Si2ON2 [Cmc21] by derived from r2SCAN and from AFQMC on cohesion (with the RPA's size correction) => AFQMC cohesive energy density 0.525 eV/Å³